Calculated properties

1. La5Os2O12 (C2/m): r2SCAN density 7.30 g/cm³, energy above competing phases 44 meV/atom, cohesive energy 6.56 eV/atom
2. K₂LiCoH₆ (No. 166): r2SCAN+rVV10 density 2.24 g/cm³, energy above competing phases 26 meV/atom, cohesive energy 2.61 eV/atom
3. Sr₂CaAl₂N₄ (No. 15): r2SCAN density 4.15 g/cm³, energy above competing phases 12 meV/atom, cohesive energy 4.80 eV/atom
4. Mn2Ga (I4/mmm): r2SCAN density 6.85 g/cm³, energy above competing phases 51 meV/atom, cohesive energy 3.24 eV/atom, states at Fermi level 0.82 per eV per atom
5. LiSm₂YTe₅ (No. 12): r2SCAN density 5.71 g/cm³, energy above competing phases 4 meV/atom
6. Ba2MgB6O12 (R-3): r2SCAN density 3.84 g/cm³, energy above competing phases -4 meV/atom, cohesive energy 6.53 eV/atom
7. K₂NiFe(CN)₆ (No. 225): r2SCAN density 2.21 g/cm³
8. PtCu3 (R-3m): r2SCAN density 12.57 g/cm³, mean distance to the nearest neighbour 2.546 Å, lattice constant a 2.649 Å, lattice constant c 25.15 Å, mean distance from Cu to its 12 nearest neighbours 2.608 Å